r2SCAN predicts that Mn<sub>2</sub>BiSb in No. 187 has a μ0H_a (r2SCAN, self-consistent) of 6.2 T and an upper bound on the magnetic energy product calculated self-consistently with r²SCAN of 190 kJ/m³.